First-principles data

When Ta7Cr (I4/mmm) (keeping the V7Cr lattice) is calculated with MACE-MPA-0 (machine-learned potential), the elastic modulus C44 is 86.01 GPa, the Poisson's ratio (Hill) is 0.459, the polycrystalline longitudinal elastic wave velocity vl is 5.543 km s⁻¹, the aggregate shear-wave velocity VS is 1.519 km s⁻¹ and the Debye temperature ΘD from the average sound velocity is 219.3 K.
We ran PET-OMAD-S (machine-learned potential) on BaMgAu2Zn (I-4m2) and found that its elastic modulus C44 is 24.40 GPa, its Poisson's ratio (Hill) is 0.357, its polycrystalline longitudinal elastic wave velocity vl is 3.009 km s⁻¹, its aggregate shear-wave velocity VS is 1.419 km s⁻¹ and its Debye temperature ΘD from the average sound velocity is 167.0 K.
We ran EAM (force field) on TiPdAl (P63/mmc) and found that its elastic modulus C44 is 12.93 GPa, its Poisson's ratio (Hill) is 0.372, its polycrystalline longitudinal elastic wave velocity vl is 4.638 km s⁻¹, its aggregate shear-wave velocity VS is 2.091 km s⁻¹ and its Debye temperature ΘD from the average sound velocity is 273.1 K.
When PbHg3S4 (P-43m) is calculated with GGA-PBEsol, the elastic modulus C44 is 7.78 GPa, the Poisson's ratio (Hill) is 0.435, the polycrystalline longitudinal elastic wave velocity vl is 2.978 km s⁻¹, the aggregate shear-wave velocity VS is 1.011 km s⁻¹ and the Debye temperature ΘD from the average sound velocity is 113.3 K.
We ran MACE-MPA-0 (machine-learned potential) on YZrCu4Si4 (P4/mmm) and found that its elastic modulus C44 is 83.50 GPa and its Poisson's ratio (Hill) is 0.274.
We ran MACE-MPA-0 (machine-learned potential) on ordered Sn0.8Ge0.2Se (R-3m) and found that its elastic modulus C44 is 36.61 GPa, its Poisson's ratio (Hill) is 0.313, its polycrystalline longitudinal elastic wave velocity vl is 3.639 km s⁻¹, its aggregate shear-wave velocity VS is 1.898 km s⁻¹ and its Debye temperature ΘD from the average sound velocity is 211.9 K.
When TaWMo2Co12 (P-6m2) is calculated with PET-OMat-S (machine-learned potential), the elastic modulus C44 is 110.7 GPa, the Poisson's ratio (Hill) is 0.274, the polycrystalline longitudinal elastic wave velocity vl is 5.954 km s⁻¹, the aggregate shear-wave velocity VS is 3.324 km s⁻¹ and the Debye temperature ΘD from the average sound velocity is 486.7 K.
When Pt3CuSi6 (R-3m) is calculated with MACE-MPA-0 (machine-learned potential), the elastic modulus C44 is 20.88 GPa, the Poisson's ratio (Hill) is 0.416, the polycrystalline longitudinal elastic wave velocity vl is 4.317 km s⁻¹, the aggregate shear-wave velocity VS is 1.640 km s⁻¹ and the Debye temperature ΘD from the average sound velocity is 220.4 K.
When CsSrInBr6 (P312) is calculated with PET-MAD-S 1.6 (machine-learned potential), the elastic modulus C44 is 6.31 GPa, the Poisson's ratio (Hill) is 0.363, the polycrystalline longitudinal elastic wave velocity vl is 2.351 km s⁻¹, the aggregate shear-wave velocity VS is 1.091 km s⁻¹ and the Debye temperature ΘD from the average sound velocity is 104.3 K.
Experiment gives CaAl2Si2O8 (P-1) a Debye temperature of 546 K (298 K, from elastic constants). Experiment gives CaAl2Si2O8 (anorthite, P-1) a Poisson's ratio of 0.308, a longitudinal speed of sound of 7050 m/s, or 7.05 km/s (298 K, average over crystal directions) and a transverse speed of sound of 3.8 km/s. We ran PET-OMAD-S (machine-learned potential) on CaAl2Si2O8 (P-3) and found that its elastic modulus C44 is 37.88 GPa, its Poisson's ratio (Hill) is 0.290, its polycrystalline longitudinal elastic wave velocity vl is 7.683 km s⁻¹, its aggregate shear-wave velocity VS is 4.180 km s⁻¹ and its Debye temperature ΘD from the average sound velocity is 592.5 K.
When LaAgGa2Al (I-4m2) is calculated with SevenNet-0 (machine-learned potential), the elastic modulus C44 is 16.73 GPa, the Poisson's ratio (Hill) is 0.395, the polycrystalline longitudinal elastic wave velocity vl is 3.771 km s⁻¹, the aggregate shear-wave velocity VS is 1.572 km s⁻¹ and the Debye temperature ΘD from the average sound velocity is 192.1 K.
We ran PET-OMat-S (machine-learned potential) on NiB4 (R-3m) and found that its elastic modulus C44 is 184.4 GPa, its Poisson's ratio (Hill) is 0.237, its polycrystalline longitudinal elastic wave velocity vl is 9.804 km s⁻¹, its aggregate shear-wave velocity VS is 5.759 km s⁻¹ and its Debye temperature ΘD from the average sound velocity is 979.9 K.
When FeCo4Pt (F-43m) is calculated with r2SCAN meta-GGA, the elastic modulus C44 is 83.08 GPa, the largest single-site spin moment (m_max) is 3.149 μB, the Poisson's ratio (Hill) is 0.337, the polycrystalline longitudinal elastic wave velocity vl is 5.282 km s⁻¹, the aggregate shear-wave velocity VS is 2.619 km s⁻¹ and the Debye temperature ΘD from the average sound velocity is 382.4 K.
We ran PET-OMat-S (machine-learned potential) on CoNi4Ru2Ge4 (P3m1) and found that its elastic modulus C44 is 32.59 GPa, its Poisson's ratio (Hill) is 0.395, its polycrystalline longitudinal elastic wave velocity vl is 5.055 km s⁻¹, its aggregate shear-wave velocity VS is 2.110 km s⁻¹ and its Debye temperature ΘD from the average sound velocity is 300.9 K.
When InAl5P3Sb3 (P3m1) is calculated with MACE-MPA-0 (machine-learned potential), the elastic modulus C44 is 23.64 GPa, the Poisson's ratio (Hill) is 0.323, the empirically estimated Vickers hardness is 3.897 GPa, the polycrystalline longitudinal elastic wave velocity vl is 5.074 km s⁻¹, the aggregate shear-wave velocity VS is 2.596 km s⁻¹ and the Debye temperature ΘD from the average sound velocity is 293.9 K.
When CaAlLaAg (P4mm) is calculated with PET-OMat-S (machine-learned potential), the elastic modulus C44 is 27.13 GPa, the Poisson's ratio (Hill) is 0.298, the polycrystalline longitudinal elastic wave velocity vl is 3.710 km s⁻¹, the aggregate shear-wave velocity VS is 1.991 km s⁻¹ and the Debye temperature ΘD from the average sound velocity is 221.4 K.